Calculated properties

r2SCAN+rVV10 predicts that amorphous Ti70Si15Ge9La6 oxide (remark: a learned potential made the glass) has a mean Born charge (Ge) of 4.02 e, a mean Born charge (La) of 4.42 e, a mean Born charge (O) of -2.38 e, a mean Born charge (Si) of 3.87 e and a mean Born charge (Ti) of 4.96 e.

r2SCAN+rVV10 gives AsSe glass (atomic ratio As:Se = 14:86) (remark: a learned potential made the glass) a mean Born charge (As) of 1.60 e and a mean Born charge (Se) of -0.26 e.

r2SCAN+rVV10 gives Si–Al–B–O–N glass (24.9 at.% Si, 11.1 at.% Al, 3.6 at.% B, 38.1 at.% O and 22.4 at.% N) (remark: a learned potential made the glass) a mean Born charge (Al) of 2.78 e, a mean Born charge (B) of 1.98 e, a mean Born charge (N) of -2.13 e, a mean Born charge (O) of -1.83 e and a mean Born charge (Si) of 3.21 e.

r2SCAN+rVV10 gives AsTeSe glass (atomic ratio As:Te:Se = 23:41:36) (remark: a learned potential made the glass) a mean Born charge (As) of 1.85 e, a mean Born charge (Se) of -1.37 e and a mean Born charge (Te) of 0.15 e.

r2SCAN+rVV10 gives In–Sn–O glass (22.2 at.% In, 14.8 at.% Sn and 63 at.% O) (remark: a learned potential made the glass) a mean Born charge (In) of 3.34 e, a mean Born charge (O) of -2.13 e and a mean Born charge (Sn) of 4.03 e.

r2SCAN+rVV10 predicts that La–Hf–O glass (36.2 at.% La, 3.1 at.% Hf and 60.6 at.% O) (remark: a learned potential made the glass) has a mean Born charge (Hf) of 4.72 e, a mean Born charge (La) of 4.07 e and a mean Born charge (O) of -2.68 e.

r2SCAN+rVV10 gives amorphous Ge60Bi34Si6 oxide (remark: a learned potential made the glass) a mean Born charge (Bi) of 3.91 e, a mean Born charge (Ge) of 3.52 e, a mean Born charge (O) of -1.98 e and a mean Born charge (Si) of 3.43 e.

r2SCAN+rVV10 gives La–Hf–O–N glass (23.8 at.% La, 14.6 at.% Hf, 55.5 at.% O and 6.2 at.% N) (remark: a learned potential made the glass) a mean Born charge (Hf) of 4.61 e, a mean Born charge (La) of 4.15 e, a mean Born charge (N) of -3.10 e and a mean Born charge (O) of -2.64 e.

r2SCAN+rVV10 predicts that SnSbSe glass (atomic ratio Sn:Sb:Se = 15:33:52) (remark: a learned potential made the glass) has a mean Born charge (Sb) of 2.71 e, a mean Born charge (Se) of -2.65 e and a mean Born charge (Sn) of 3.22 e.